LiBiSSe in R3m by PET-OMAD-S (machine-learned potential) → lowest ω$_{opt}$(Γ) (< 0 if imaginary) 78.97 cm^-1